Simulation summary

NaPoS2 (space group No. 141)
functional: PET-MAD-S 1.6 (machine-learned potential)
volume of the unit cell (Z = 4): 383.5 Å³
volume per atom: 23.97 Å³

TaW3S8 (space group No. 8)
functional: GFN1-xTB (tight binding)
volume of the unit cell (Z = 2): 398.1 Å³

ordered Zn0.5Mg0.5BrI (space group No. 25)
functional: MACE-MPA-0+D3(BJ) (machine-learned potential)
volume of the unit cell (6 atoms): 198.2 Å³

W2TiIrO8 (space group No. 35)
functional: r²SCAN
volume of the unit cell (24 atoms): 264.8 Å³

Ho2O2S (space group P-3m1)
functional: PET-OMat-S (machine-learned potential)
volume of the unit cell: 81.65 Å³
number of formula units Z: 1
volume per atom: 16.33 Å³

MnFe3Co2SnSi (space group P-4m2)
functional: GGA-PBEsol
volume of the unit cell (Z = 1): 93.20 Å³
volume per atom: 11.65 Å³

spinel MnFe2O4
functional: r2SCAN+U, at 300 K with vibrations
volume of the unit cell (Z = 8): 627.2 Å³
volume per atom: 11.20 Å³

MgAg2SiTe3S (space group No. 1)
functional: GGA-PBEsol
volume of the unit cell (8 atoms): 221.2 Å³

NaCuSc2Te4 (space group No. 123)
functional: AM05
volume of the unit cell: 200.8 Å³
number of formula units Z: 1
volume per atom: 25.10 Å³

HfRh5Al4 (space group No. 123)
functional: r²SCAN
volume of the unit cell: 139.8 Å³
number of atoms in the cell: 10

Mg2TlIn (space group No. 216)
functional: PET-OMat-S (machine-learned potential)
volume of the unit cell (16 atoms): 412.0 Å³

ordered In0.875Al0.125 (space group No. 187)
functional: GGA-PBEsol
volume of the unit cell (8 atoms): 197.6 Å³

Sc5MoN6 (space group No. 12)
functional: GGA-PBEsol
volume of the unit cell (Z = 2): 257.2 Å³

KAlTe2 (space group No. 122)
functional: HSEsol
volume of the unit cell (Z = 4): 564.0 Å³

PdSbPo (space group No. 198)
functional: r²SCAN
volume of the unit cell (Z = 4): 303.5 Å³

BaZn3In (space group No. 107)
functional: r²SCAN
volume of the unit cell: 238.9 Å³
number of atoms in the cell: 10
volume per atom: 23.89 Å³

Bi3SbS6 (space group No. 11)
functional: HSE
volume of the unit cell: 520.0 Å³
number of atoms in the cell: 20

BaSn4Te5 (space group No. 139)
functional: r²SCAN
volume of the unit cell: 702.6 Å³
number of atoms in the cell: 20

Cs2SnHgBr6 (space group No. 148)
functional: GGA-PBEsol
volume of the unit cell (hexagonal axes): 1072 Å³
number of atoms in the cell: 30

Rb2NiTe2 (space group No. 71)
functional: GGA-PBE
volume of the unit cell: 349.0 Å³
number of formula units Z: 2
volume per atom: 34.90 Å³

Nb2WSi2 (space group P4/mbm)
functional: r²SCAN
volume of the unit cell: 152.8 Å³
number of formula units Z: 2
volume per atom: 15.28 Å³

HfC (space group No. 186)
functional: PET-OMAD-S (machine-learned potential)
volume of the unit cell (Z = 4): 115.8 Å³

Ca2La2Pd2CuAg (space group No. 8)
functional: GGA-PBEsol
volume of the unit cell (16 atoms): 389.1 Å³
volume per atom: 24.32 Å³

K2Li2SSe (space group P4mm)
functional: PET-MAD-S 1.6 (machine-learned potential)
volume of the unit cell: 137.7 Å³
number of formula units Z: 1
volume per atom: 22.95 Å³

K3Ag3Sb2 (space group No. 166)
functional: r²SCAN
volume of the unit cell (hexagonal axes, Z = 3): 746.1 Å³

In4TeSe2S (space group R3m)
functional: PBE+D3(BJ)
volume of the unit cell (hexagonal axes): 713.0 Å³
number of formula units Z: 3

K2PtS2 (space group No. 71)
functional: r²SCAN
volume of the unit cell: 241.6 Å³
number of atoms in the cell: 10

LaHf2Zn (space group P4/mmm)
functional: SevenNet-l3i5 (machine-learned potential)
volume of the unit cell (Z = 1): 93.80 Å³

Li2HgGeO4 (space group No. 31)
functional: r²SCAN
volume of the unit cell: 189.6 Å³
number of formula units Z: 2
volume per atom: 11.85 Å³

La4Sc2O9 (space group No. 156)
functional: GGA-PBEsol
volume of the unit cell: 215.0 Å³
number of formula units Z: 1
volume per atom: 14.34 Å³

LiCu3AlSbO6 (space group No. 15)
functional: r²SCAN
volume of the unit cell: 529.4 Å³
number of atoms in the cell: 48

Co3Ni2 (space group No. 12)
functional: MACE-MPA-0 (machine-learned potential)
volume of the unit cell: 109.5 Å³
number of formula units Z: 2
volume per atom: 10.96 Å³